DFT results

We ran r2SCAN on a N_i center in AlNO glass (atomic ratio Al:N:O = 42.9:14.3:42.9) (site average at E_F = E_v, μ from the N2 molecule) (remark: the same calculation in HSE06 failed its lab check in oxides; a learned potential made the glass) and found that its formation energy of the +1 charge state is 2.09 eV, its formation energy of the 0 charge state is 3.10 eV, its formation energy of the -1 charge state is 4.72 eV, its formation energy of the -2 charge state is 7.14 eV and its formation energy of the -3 charge state is 9.26 eV.

When Li7O2Cl3 (I4/mmm) (at 6 GPa) is calculated with AM05, the calculated energy gap is 5.30 eV.